Simulation summary

crystal, symmetry, theory, result
Ag7Cu, "Fm-3m, #225", GFN1-xTB (tight binding), conventional cell volume (32 atoms) 587.8 Å³; volume per atom 18.37 Å³
NaBeN, I41/acd, r2SCAN meta-GGA, conventional cell volume (48 atoms) 517.9 Å³
PrPt2, Fd-3m, PBE0, conventional cell volume 469.4 Å³; number of atoms in the cell 24
Ge3C, "P3m1, #156", r2SCAN meta-GGA, conventional cell volume 68.90 Å³; number of formula units Z 1
wurtzite CdSe, P63mc, r2SCAN meta-GGA, conventional cell volume (4 atoms) 115.7 Å³; volume per atom 28.93 Å³
Ir8Li3MgGe4, I4/mmm, r2SCAN+SOC, conventional cell volume 426.0 Å³; number of formula units Z 2
W2MoGe2Si4, Fmm2, GGA-PBEsol, conventional cell volume (36 atoms) 500.1 Å³; volume per atom 13.89 Å³
CsAu2PO4, "I-42m, #121", GGA-PBEsol, conventional cell volume (16 atoms) 247.9 Å³